{"formula": "Sr2MgRhO6", "sg": "I4/m", "xc": "DFT-r2SCAN", "hole mass (in the ab plane) [m_e]": 3.0, "hole mass (along c) [m_e]": 13}
{"formula": "film of VAu2 on GaN(0001)", "xc": "DFT-r2SCAN", "interface energy [J/m²]": 1.26}
{"formula": "calcium ruthenium oxide (CaRuO4)", "sg": "I41/amd, No. 141", "case": "(001)-plane biaxial strain: -3%", "xc": "vdW-DF2", "net magnetic moment [μB/atom]": 0.0}
{"formula": "scandium titanium nitride (ScTiN2)", "sg": "P4/mmm, No. 123", "xc": "DFT-r2SCAN", "formation energy [eV/atom]": -2.0}
{"formula": "Mg3Be3Se5Te", "sg": "P3m1, No. 156", "xc": "PET-OMat-S+D3(BJ) (machine-learned potential)", "elastic constant C44 [GPa]": 16.00, "Poisson's ratio (Hill average)": 0.320, "longitudinal speed of sound in a polycrystal [km/s]": 4.747, "transverse speed of sound in a polycrystal [km/s]": 2.443, "elastic Debye temperature [K]": 290.7}
{"formula": "Mg15Ti", "sg": "P-6m2", "xc": "DFT-r2SCAN", "formation energy [eV/atom]": 0.0}
{"formula": "CrCm2O6", "sg": "C2/c, No. 15", "xc": "DFT-r2SCAN", "energy above hull [meV/atom]": 0.0, "cohesive energy [eV/atom]": 6.01, "density [g/cm³]": 9.01, "net moment [μB per formula unit]": 0.00, "formation energy with spin-orbit coupling [eV/atom]": -2.869}
{"formula": "potassium thallium vanadium bromide (KTlV2Br8)", "sg": "R-3, No. 148", "xc": "r2SCAN+U+rVV10", "sizes of spin moments (with spin-orbit coupling, V) [μB]": 1.75}
{"formula": "Tl2Y2Te3S", "sg": "P3m1, No. 156", "xc": "r2SCAN+rVV10", "electron density of states mass [m_e]": 2.9, "effective density of conduction states at 300 K [per cm³]": 1.3e+20, "distance to the next conduction band [eV]": 0.13, "hole mass [m_e]": 0.28, "hole density of states mass [m_e]": 0.29, "effective density of valence states at 300 K [per cm³]": 3.9e+18}
{"formula": "lanthanum cobalt gold nitride (La2CoAuN)", "sg": "P4/mmm, No. 123", "xc": "DFT-r2SCAN", "net magnetic moment [μB/atom]": 0.0}
{"formula": "Ag2AlSbSe4", "sg": "P1, No. 1", "xc": "r2SCAN+rVV10", "energy above hull [meV/atom]": 86, "cohesive energy [eV/atom]": 3.35, "density [g/cm³]": 5.56, "formation energy with spin-orbit coupling [eV/atom]": -0.381}
{"formula": "Ba0.5Ca0.5Hf0.25Sn0.75O3–PbTiO3 heterointerface, strained to Ba0.5Pb0.5TiO3 (001)", "xc": "a dielectric-dependent hybrid + spin-orbit coupling", "remark": "this method failed a lab check: barrier for electrons", "electron barrier from the first layer into the second [eV]": -1.13}